GGA-PBEsol predicts that Cd3Be3Se4Te2 [P3m1] has a lowest zone-centre optic mode frequency (negative when imaginary) of 25.48 cm⁻¹.
r2SCAN meta-GGA gives NiSiO3 [P21/c] an area-averaged γ of the equilibrium crystal shape (ECS) of 1.29 J/m^2, a dominant facet family's share of the equilibrium crystal shape (ECS) area of 41 %, an ECS flatness of 1.16, a Wulff shape elongation of 1.28, an ECS sphericity of 0.91 and a ΔE_f (5 nm particle) of -2.153 eV atom⁻¹.
PBE+U gives CrS [C2/c] a μ_spin(Cr) of 3.44 Bohr magnetons. When CrS (C2/c) is measured, the ordered moment is 3.4 μB (for Cr, 77 K).
r2SCAN shifted to the HSE06 gap gives MgSeO3 [Pnma] a zero-frequency electronic refractive index of 1.91, an ε_∞ of 3.64, a real part of the complex refractive index at 589 nm of 1.94, a birefringence Δn at long wavelengths of 0.173, a double refraction for 589 nm light of 0.185 and an Abbe number of 41.
r2SCAN+rVV10 gives FeSe2(001) (Pnnm) with a CrBr3(0001) (R-3) overlayer an ideal work of separation (W_sep) of 0.574 J/m^2, a minimum interfacial distance of 3.44 Å and a dipole-induced potential shift at the interface of 0.213 eV.
r2SCAN+rVV10 with HSE06 band edges predicts that substitutional Al on the Sn site in Sn(IO3)4 [P-1] has a zero-phonon transition energy for electron capture by the q = 0 defect of 3.36 eV, a relaxation energy E_rel (electron capture, initial charge 0) of 1.27 eV, an average phonon energy for electron capture in charge state 0 of 51 meV, a lower bound to the Huang-Rhys S factor for electron capture at a centre in charge state 0 of 25.0, a classical NMP barrier (e⁻ capture, initial charge state 0) of 0.87 eV and a vertical emission energy for radiative electron capture by the 0 state of 2.09 eV.
HSE06 hybrid DFT predicts that Ag substituting for Cu in Au5CuBi [P4/mmm] (1 in 4) has a ΔE_sub of 0.08 eV.
r2SCAN meta-GGA predicts that Zr4SiN2 [Cmcm] has a width of the hyperbolic frequency range of 0.00 eV and a mean imaginary part of the interband dielectric function from 800 to 2500 nm of 37.
HSE06 hybrid DFT predicts that chalcopyrite AgInSe2 [I-42d] (+2.4% uniaxial strain along [001], other dimensions held) has a calculated minimum direct band gap of 0.970 eV, a median energy of optical excitations of 5.343 eV, a strain-induced change in total energy of 2.992 meV atom⁻¹ and a uniaxial stress σ (positive in tension) of 1.406 GPa. In the lab, unstrained AgInSe2 (I-42d) shows a band gap of 1.18 eV.
HSE06 + spin-orbit coupling predicts that electrons as charge carriers in WMoS4 [Amm2] has a thermopower at 600 K for a doping level of 1e+18 cm⁻³ of -682 μV/K, a thermopower at 600 K for a doping level of 1e+19 cm⁻³ of -484 μV/K, a thermopower at 600 K for a doping level of 1e+20 cm⁻³ of -290 μV/K and a thermopower at 600 K for a doping level of 1e+21 cm⁻³ of -119 μV/K.
derived from HSE06, and from the study of self-trapping (r2SCAN, with the carrier's self-interaction removed), with any spin-orbit correction predicts that Ba6Al12O23(O2) [C2] has a calculated separation of the self-trapped hole level from the CBM (any SOC correction included in the gap) of 2.81 eV.
r2SCAN and r2SCAN+rVV10 gives Ag2InAlSe4 [I-4] a refractive index for light polarized perpendicular to the c axis of 2.654 and a n_c of 2.627.
r2SCAN meta-GGA gives NbTcO4 [I41md] a V/N of 11.3 Å^3/atom.
r2SCAN+U predicts that a neutral O vacancy in Sr4MnTiO8 [Cmmm] (site 8o at 0.25 0 0.25, O-rich) has a ΔM_tot of 2 Bohr magnetons.
r2SCAN + spin-orbit coupling predicts that hole carriers in okayamalite (Ca2SiB2O7) (remark: The holes are so heavy that they may hop rather than move in bands, which the calculation assumes) has a thermopower at 300 K for a doping level of 1e+18 cm⁻³ of 811 μV/K, a thermopower at 300 K for a doping level of 1e+19 cm⁻³ of 613 μV/K, a thermopower at 300 K for a doping level of 1e+20 cm⁻³ of 415 μV/K and a thermopower at 300 K for a doping level of 1e+21 cm⁻³ of 218 μV/K.
r2SCAN meta-GGA gives CaZn5O6 [P31m] a ΔE_f of -1.86 eV atom⁻¹.
r2SCAN with HSE06 band edges predicts that substitutional Ca on the Na site in Na2PtH6 [Fm-3m] has a (+/0) charge transition level above the VBM of 4.47 eV and a donor ionization energy (+/0) of 0.13 eV.
r2SCAN+rVV10 predicts that BeSe(110) (F-43m) with a Ni2In3(01-11) (P-3m1) overlayer has a minimum interfacial distance of 2.36 Å and a dipole-induced potential shift at the interface of -0.188 eV.
r2SCAN with HSE06 band edges predicts that substitutional Li on the Hg site in HgRh2Se4 [Fd-3m] (in the growth that favours it most) (remark: further charges may be stable) has an energy of defect formation with the Fermi level at the gap centre of 0.26 eV.
r2SCAN meta-GGA gives BiMgRuO6 [P-31c] a convex hull distance ΔE_hull of 80 meV atom⁻¹, an atomisation energy per atom of 4.42 eV atom⁻¹, a D_calc of 6.68 g/cm^3 and a formation energy E_f calculated with spin–orbit coupling (SOC) of -1.335 eV atom⁻¹.
DD-RSH-CAM gives Ag2UO4 [I4/mmm] a calculated minimum direct band gap of 3.948 eV.
r2SCAN meta-GGA predicts that the (631) facet of Nb8Mn [I4/mmm] has a surface formation energy of 2.48 J/m^2.
r2SCAN meta-GGA predicts that YPd2O4 [I41/a] has a density of states at the Fermi energy of 0.34 per eV per atom.
r2SCAN+U predicts that KNa2FeO3 [Pnma] has a convex hull distance ΔE_hull of 0.0 meV atom⁻¹ and a D_calc of 3.05 g/cm^3.